Compound & Symmetry & Method & Saturation magnetic polarisation Js [T] & Spin polarization P at the Fermi energy [%] \\
\hline
La2Fe4Co13 & R3m & r2SCAN & 1.47 & -63 \\